Simulation summary

Formula; Symmetry; Functional; Result
GdCoH3; Cmcm; r2SCAN meta-GGA; heat of formation -0.51 eV/atom
Ti2VAl; Cmcm; r2SCAN meta-GGA; "magnetization 0.34 T; spin polarisation at the Fermi level -59 %"
BaLaCuTiO6; Pmma; r2SCAN meta-GGA; "44 component of the elastic stiffness tensor in Voigt notation 106 GPa; 55 component of the elastic stiffness tensor in Voigt notation 99.6 GPa; 66 component of the elastic stiffness tensor in Voigt notation 113 GPa"
Mn3Se2S; P63/mmc; r²SCAN+rVV10; cell volume per atom 18.5 Å^3/atom